Calculated properties

DFT (r2SCAN) run on V3FeRh2 (Cmmm) finished: unit cell volume (24 atoms) = 320.9 Å³
DFT (r2SCAN) run on Ta2RhAu (P4/nmm, #129) finished: unit cell volume (8 atoms) = 133.1 Å³
r2SCAN+D3(BJ) run on Nb3V3Mo6Si4 (P1) finished: unit cell volume = 229.9 Å³, number of atoms in the cell = 16, volume per atom = 14.37 Å³
DFT (r2SCAN) run on MoIr5Pt3 (Imm2) finished: unit-cell volume (18 atoms) = 263.9 Å³, volume per atom = 14.66 Å³
PET-MAD-S 1.6+D3(BJ) (machine-learned potential) run on Li3BiTe3 (R3c, #161) finished: cell volume (hexagonal axes) = 1165 Å³, number of formula units Z = 6
HSE03 run on NiAs-type BeTe (P63/mmc) finished: unit cell volume = 76.10 Å³, number of formula units Z = 2
DFT (r2SCAN) run on Mo3OS5 (Cm) finished: cell volume V (Z = 2) = 328.5 Å³
DFT (r2SCAN) run on CsSbTeO6 (Imma) finished: cell volume = 536.0 Å³, number of atoms in the cell = 36
r2SCAN+rVV10 run on ZnInGaSe4 (I-4, #82) finished: cell volume V (14 atoms) = 352.0 Å³, volume per atom = 25.14 Å³
PET-OMat-S (machine-learned potential) run on FeB-type TiSi finished: cell volume = 119.6 Å³, number of formula units Z = 4
DFT (r2SCAN) run on Pt (P63/mmc, #194) finished: unit-cell volume = 91.92 Å³, number of atoms in the cell = 6, volume per atom = 15.32 Å³
DFT-PBEsol run on Cs2PoBrCl5 (I4mm, #107) finished: volume of the unit cell = 597.9 Å³, number of atoms in the cell = 18
optPBE-vdW run on YZn6Sb (P4/mmm, #123) finished: unit cell volume = 159.4 Å³, number of formula units Z = 1
DFT-PBE run on Pb2SbI (P4/mmm, #123) finished: unit cell volume (Z = 1) = 144.8 Å³, volume per atom = 36.19 Å³
DFT (r2SCAN) run on ScNbAl2 (I4/mmm, #139) finished: volume of the unit cell = 141.0 Å³, number of formula units Z = 2, volume per atom = 17.62 Å³
DFT (r2SCAN) run on Mn2AlB2 MAB phase finished: volume of the unit cell (Z = 2) = 88.95 Å³, volume per atom = 8.895 Å³